olivine-type SmNaGeO$_4$ | DFT-r2SCAN | isochoric molar heat capacity at 50 K 25.2 J/(mol K) | isochoric molar heat capacity at 100 K 65.1 J/(mol K) | isochoric molar heat capacity at 200 K 112.7 J/(mol K) | isochoric molar heat capacity at 298 K 136.5 J/(mol K) | isochoric molar heat capacity at 600 K 162.4 J/(mol K) | isochoric molar heat capacity at 1000 K 170.1 J/(mol K)
CuSrAs [P6$_3$/mmc] | DFT-r2SCAN | isochoric molar heat capacity at 50 K 27.9 J/(mol K) | isochoric molar heat capacity at 100 K 55.2 J/(mol K) | isochoric molar heat capacity at 200 K 69.0 J/(mol K) | isochoric molar heat capacity at 298 K 72.0 J/(mol K) | isochoric molar heat capacity at 600 K 74.1 J/(mol K) | isochoric molar heat capacity at 1000 K 74.7 J/(mol K)
Mn$_5$B$_6$ [Cmmm] | DFT-r2SCAN | isochoric molar heat capacity at 50 K 8 J/(mol K) | isochoric molar heat capacity at 100 K 52 J/(mol K) | isochoric molar heat capacity at 200 K 135 J/(mol K) | isochoric molar heat capacity at 298 K 187 J/(mol K) | isochoric molar heat capacity at 600 K 246 J/(mol K) | isochoric molar heat capacity at 1000 K 263 J/(mol K)
Zr$_2$Se$_3$S$_3$ [Pm] | r²SCAN+rVV10 | isochoric molar heat capacity at 50 K 48.0 J/(mol K) | isochoric molar heat capacity at 100 K 112.8 J/(mol K) | isochoric molar heat capacity at 200 K 165.6 J/(mol K) | isochoric molar heat capacity at 298 K 182.4 J/(mol K) | isochoric molar heat capacity at 600 K 195.2 J/(mol K) | isochoric molar heat capacity at 1000 K 197.6 J/(mol K)
double perovskite TaFeCa$_2$O$_6$ | r²SCAN+U | isochoric molar heat capacity at 50 K 24 J/(mol K) | isochoric molar heat capacity at 100 K 80 J/(mol K) | isochoric molar heat capacity at 200 K 159 J/(mol K) | isochoric molar heat capacity at 298 K 197 J/(mol K) | isochoric molar heat capacity at 600 K 233 J/(mol K) | isochoric molar heat capacity at 1000 K 243 J/(mol K)
HgSnSe [P3m1] | r²SCAN+rVV10 | isochoric molar heat capacity at 50 K 50.1 J/(mol K) | isochoric molar heat capacity at 100 K 66.6 J/(mol K) | isochoric molar heat capacity at 200 K 72.6 J/(mol K) | isochoric molar heat capacity at 298 K 73.8 J/(mol K) | isochoric molar heat capacity at 600 K 74.7 J/(mol K) | isochoric molar heat capacity at 1000 K 74.7 J/(mol K)
škáchaite (CaCoC$_2$O$_6$) | r²SCAN+U | isochoric molar heat capacity at 50 K 23 J/(mol K) | isochoric molar heat capacity at 100 K 71 J/(mol K) | isochoric molar heat capacity at 200 K 126 J/(mol K) | isochoric molar heat capacity at 298 K 156 J/(mol K) | isochoric molar heat capacity at 600 K 206 J/(mol K) | isochoric molar heat capacity at 1000 K 230 J/(mol K)
RbBiTe2 [R-3m] | r²SCAN+rVV10 | isochoric molar heat capacity at 50 K 66.0 J/(mol K) | isochoric molar heat capacity at 100 K 88.8 J/(mol K) | isochoric molar heat capacity at 200 K 96.8 J/(mol K) | isochoric molar heat capacity at 298 K 98.4 J/(mol K) | isochoric molar heat capacity at 600 K 99.6 J/(mol K) | isochoric molar heat capacity at 1000 K 99.6 J/(mol K)
elpasolite-type AlNaRb$_2$F$_6$ | DFT-r2SCAN | isochoric molar heat capacity at 50 K 50 J/(mol K) | isochoric molar heat capacity at 100 K 115 J/(mol K) | isochoric molar heat capacity at 200 K 184 J/(mol K) | isochoric molar heat capacity at 298 K 213 J/(mol K) | isochoric molar heat capacity at 600 K 239 J/(mol K) | isochoric molar heat capacity at 1000 K 246 J/(mol K)
Nb$_3$Te$_2$ [I4/mmm] | r²SCAN+rVV10 | isochoric molar heat capacity at 50 K 39.5 J/(mol K) | isochoric molar heat capacity at 100 K 85.0 J/(mol K) | isochoric molar heat capacity at 200 K 112.5 J/(mol K) | isochoric molar heat capacity at 298 K 119.0 J/(mol K) | isochoric molar heat capacity at 600 K 123.0 J/(mol K) | isochoric molar heat capacity at 1000 K 124.0 J/(mol K)
VCl$_5$ (vanadium pentachloride) [P-1] | r²SCAN+rVV10 | isochoric molar heat capacity at 50 K 45.0 J/(mol K) | isochoric molar heat capacity at 100 K 85.8 J/(mol K) | isochoric molar heat capacity at 200 K 123.0 J/(mol K) | isochoric molar heat capacity at 298 K 136.2 J/(mol K) | isochoric molar heat capacity at 600 K 145.8 J/(mol K) | isochoric molar heat capacity at 1000 K 148.2 J/(mol K)
PdBi [P63/mmc] | DFT-r2SCAN | isochoric molar heat capacity at 50 K 28.6 J/(mol K) | isochoric molar heat capacity at 100 K 42.4 J/(mol K) | isochoric molar heat capacity at 200 K 47.8 J/(mol K) | isochoric molar heat capacity at 298 K 49.0 J/(mol K) | isochoric molar heat capacity at 600 K 49.6 J/(mol K) | isochoric molar heat capacity at 1000 K 49.8 J/(mol K)
Ti$_{11}$Se$_4$ [C2/m] | DFT-r2SCAN | isochoric molar heat capacity at 50 K 58 J/(mol K) | isochoric molar heat capacity at 100 K 195 J/(mol K) | isochoric molar heat capacity at 200 K 310 J/(mol K) | isochoric molar heat capacity at 298 K 344 J/(mol K) | isochoric molar heat capacity at 600 K 366 J/(mol K) | isochoric molar heat capacity at 1000 K 370 J/(mol K)
CeLi$_2$Br$_6$ [P-31m] | r²SCAN+rVV10 | isochoric molar heat capacity at 50 K 104.4 J/(mol K) | isochoric molar heat capacity at 100 K 167.4 J/(mol K) | isochoric molar heat capacity at 200 K 206.1 J/(mol K) | isochoric molar heat capacity at 298 K 216.0 J/(mol K) | isochoric molar heat capacity at 600 K 222.3 J/(mol K) | isochoric molar heat capacity at 1000 K 224.1 J/(mol K)
IrLi$_6$KO$_6$ [R-3m] | DFT-r2SCAN | isochoric molar heat capacity at 50 K 25 J/(mol K) | isochoric molar heat capacity at 100 K 76 J/(mol K) | isochoric molar heat capacity at 200 K 185 J/(mol K) | isochoric molar heat capacity at 298 K 252 J/(mol K) | isochoric molar heat capacity at 600 K 319 J/(mol K) | isochoric molar heat capacity at 1000 K 337 J/(mol K)
Cs2CuCl4 [Pnma] | r²SCAN+rVV10 | isochoric molar heat capacity at 50 K 93.1 J/(mol K) | isochoric molar heat capacity at 100 K 133.7 J/(mol K) | isochoric molar heat capacity at 200 K 160.3 J/(mol K) | isochoric molar heat capacity at 298 K 167.3 J/(mol K) | isochoric molar heat capacity at 600 K 172.9 J/(mol K) | isochoric molar heat capacity at 1000 K 173.6 J/(mol K)
SnIn$_2$SrO$_6$ [R-3] | DFT-r2SCAN | isochoric molar heat capacity at 50 K 35 J/(mol K) | isochoric molar heat capacity at 100 K 84 J/(mol K) | isochoric molar heat capacity at 200 K 160 J/(mol K) | isochoric molar heat capacity at 298 K 199 J/(mol K) | isochoric molar heat capacity at 600 K 235 J/(mol K) | isochoric molar heat capacity at 1000 K 244 J/(mol K)
brannerite-type magnesium metavanadate (MgV2O6) | DFT-r2SCAN | isochoric molar heat capacity at 50 K 18.0 J/(mol K) | isochoric molar heat capacity at 100 K 61.2 J/(mol K) | isochoric molar heat capacity at 200 K 126.0 J/(mol K) | isochoric molar heat capacity at 298 K 160.2 J/(mol K) | isochoric molar heat capacity at 600 K 202.5 J/(mol K) | isochoric molar heat capacity at 1000 K 216.0 J/(mol K) [experiment: heat capacity = 39.47 cal/(mol K) (298 K)]
CdSrAsH [P6$_3$mc] | DFT-r2SCAN | isochoric molar heat capacity at 50 K 33.6 J/(mol K) | isochoric molar heat capacity at 100 K 58.4 J/(mol K) | isochoric molar heat capacity at 200 K 73.2 J/(mol K) | isochoric molar heat capacity at 298 K 81.2 J/(mol K) | isochoric molar heat capacity at 600 K 92.0 J/(mol K) | isochoric molar heat capacity at 1000 K 96.4 J/(mol K)
BaMnGe [P4/nmm] | DFT-r2SCAN | isochoric molar heat capacity at 50 K 32.1 J/(mol K) | isochoric molar heat capacity at 100 K 57.0 J/(mol K) | isochoric molar heat capacity at 200 K 69.6 J/(mol K) | isochoric molar heat capacity at 298 K 72.3 J/(mol K) | isochoric molar heat capacity at 600 K 74.1 J/(mol K) | isochoric molar heat capacity at 1000 K 74.7 J/(mol K)
PdFeO$_4$ [I4$_1$md] | r²SCAN+U | isochoric molar heat capacity at 50 K 11.4 J/(mol K) | isochoric molar heat capacity at 100 K 41.4 J/(mol K) | isochoric molar heat capacity at 200 K 87.0 J/(mol K) | isochoric molar heat capacity at 298 K 112.8 J/(mol K) | isochoric molar heat capacity at 600 K 138.0 J/(mol K) | isochoric molar heat capacity at 1000 K 145.2 J/(mol K)
C14 Co$_2$Nb | DFT-r2SCAN | isochoric molar heat capacity at 50 K 18.0 J/(mol K) | isochoric molar heat capacity at 100 K 45.3 J/(mol K) | isochoric molar heat capacity at 200 K 64.8 J/(mol K) | isochoric molar heat capacity at 298 K 69.9 J/(mol K) | isochoric molar heat capacity at 600 K 73.5 J/(mol K) | isochoric molar heat capacity at 1000 K 74.4 J/(mol K)
Pb$_3$(PO$_4$)$_2$ (lead(II) phosphate) [C2/c] | DFT-r2SCAN | isochoric molar heat capacity at 50 K 82 J/(mol K) | isochoric molar heat capacity at 100 K 136 J/(mol K) | isochoric molar heat capacity at 200 K 196 J/(mol K) | isochoric molar heat capacity at 298 K 234 J/(mol K) | isochoric molar heat capacity at 600 K 290 J/(mol K) | isochoric molar heat capacity at 1000 K 311 J/(mol K) [experiment: heat capacity = 61.9 cal/(mol K) (298 K)]
InAuS$_2$ [P6$_3$/mmc] | DFT-r2SCAN | isochoric molar heat capacity at 50 K 35.2 J/(mol K) | isochoric molar heat capacity at 100 K 59.2 J/(mol K) | isochoric molar heat capacity at 200 K 83.2 J/(mol K) | isochoric molar heat capacity at 298 K 91.2 J/(mol K) | isochoric molar heat capacity at 600 K 97.6 J/(mol K) | isochoric molar heat capacity at 1000 K 98.8 J/(mol K)